Within r2SCAN, monoclinic strontium sulfite in P2_1/m is found to have a field gradient Vzz (Sr) of -3.34 ×10²¹ V/m², a field gradient's asymmetry (Sr) of 0.14, a quadrupole coupling size (Sr) of 24.7 MHz, a highest NQR line (Sr) of 4.10 MHz, a field gradient Vzz (S) of -20.4 ×10²¹ V/m² and a field gradient's asymmetry (S) of 0.01.
Within r2SCAN, 119Sn Mössbauer spectroscopy of orthorhombic La4Sn in Imma is found to have an isomer shift against CaSnO3 or SnO2 (Sn) of 1.76 mm/s, a quadrupole splitting (Sn) of 0.15 mm/s, a field gradient Vzz (Sn) of -1.74 ×10²¹ V/m² and a field gradient's asymmetry (Sn) of 0.56.
triclinic C12H14N4 in P-1 was studied in r2SCAN+SOC, where its valence spin splitting equals 0.00 meV, its valence spin splitting coefficient α equals 0.00 eV Å, its conduction spin splitting equals 0.00 meV and its conduction spin splitting coefficient α equals 0.00 eV Å.
monoclinic CsAsP2Se7 in C2 was studied in r2SCAN+rVV10, where its quadrupole coupling size (As) equals 10.5 MHz, its highest NQR line (As) equals 5.52 MHz, its field gradient Vzz (P) equals 2.58 ×10²¹ V/m² and its field gradient's asymmetry (P) equals 0.37.
SrCa4CdS6 in C2/m was studied in PBEsol, where its lowest optical phonon at the zone centre (negative if imaginary) equals 63.78 cm⁻¹, its mean electronic relative permittivity equals 5.573 and its long-wavelength refractive index (mean over directions) equals 2.361.
Within r2SCAN with HSE06 band edges, a F-for-O substitution in orthorhombic Bi2GeO5 in Cmc2_1 (8b position, fractional coordinates 0.1, 0.17, 0.41, optimal growth conditions for forming the defect) is found to have a formation energy with Fermi level at valence band top (charge +1) of -1.52 eV and a formation energy with Fermi level at valence band top (charge -1) of 4.17 eV.
Within r2SCAN+rVV10, monoclinic Pr3SbTe2 in C2/m is found to have a density of 6.75 g/cm³, an energy above competing phases of -4 meV/atom and a states at Fermi level of 0.49 per eV per atom.
ZrIr4Zn2Ga in P4/mmm was studied in r2SCAN, where its absorption of a small sphere in water (400 to 700 nm) equals 10 μm²/μm³ and its absorption of a small sphere in water (700 to 1350 nm) equals 6.1 μm²/μm³.
BaAg2SiO3Se in Cmm2 (+2% biaxial strain in the (100) plane, other dimensions held) was studied in HSE06, where its mean distance to the nearest neighbour equals 2.047 Å, its shortest distance from Ba to its first shell of neighbours equals 2.666 Å and its longest distance from Ba to its first shell of neighbours equals 2.880 Å.
A neutral Pt-site vacancy (7-fold site) in monoclinic Ca3Pt7Zn2 in C2/m (36-atom supercell, elemental reference states) was studied in rev-vdW-DF2 (remark: doubtful: it includes the strain energy of another functional's geometry), where its defect formation energy equals 1.9 eV.
Within r2SCAN+rVV10, a bilayer with BiTeBr on top of In2Se3-tet is found to have a binding energy of 10.3 meV/Å², a spacing of 3.47 Å and an interface dipole of -0.000967 eV.
Within HSE06, tetragonal Na2ThCl6 in P4_2/mnm is found to have a theoretical least direct gap of 6.17 eV.
Within r2SCAN, monoclinic Fe2Pt8Ga in C2/m is found to have an electrons per atom (filled shells, Fe 3d) of 6.4, a band centre from the Fermi level (filled shells, Fe 3d) of -3.91 eV, an electrons per atom (filled shells, Pt 5d) of 9.0, a band centre from the Fermi level (filled shells, Pt 5d) of -3.53 eV, an electrons per atom (filled shells, Ga 4s) of 1.2 and a band centre from the Fermi level (filled shells, Ga 4s) of -7.55 eV.
tetragonal LaAgAl3 in I4mm was studied in r2SCAN, where its interband ε2 (3 eV) equals 15 and its interband ε2 (5 eV) equals 7.2.
orthorhombic Li2SrSbH in Cmcm was studied in HSE06, where its theoretical band gap equals 1.6 eV.
Within r2SCAN+rVV10, Na3AcBi2Se6 in C2/m is found to have a nearest neighbours (Bi–Se) of 2.95 Å, a nearest neighbours (Na–Se) of 2.95 Å and a nearest neighbours (Ac–Se) of 3.08 Å.